compound & symmetry & method & remark & net magnetisation [μB per formula unit] \\
\hline
orthorhombic FePtCu & No. 44 & r2SCAN meta-GGA & - & 3.48 \\
cubic MgSn7 & No. 225 & DFT (PBE) & - & 0.00 \\
orthorhombic AuMn2TiO4 & No. 47 & DFT-LDA & another spin order may be lower & 9.32 \\
CrS & P63/mmc & DFT (PBEsol) & - & 0.00 \\
hexagonal MgAl3 & No. 194 & r2SCAN meta-GGA & - & 0.00 \\
Nb2Pt3 & Immm & r2SCAN+rVV10 & - & 0.00 \\
orthorhombic Er2ZnGe4 & No. 38 & r2SCAN+rVV10 & 4f moments left out & 0.00 \\
hexagonal TiCoC & No. 189 & r2SCAN meta-GGA & - & 0.00 \\